{"compound": "TlGaSe2", "space_group": "I4/mcm", "method": "HSE06 with spin-orbit coupling", "difference between the direct and fundamental band gaps (HSE06+SOC) [eV]": 0.00, "spin–orbit lowering of the HSE06 gap Eg [eV]": 0.20}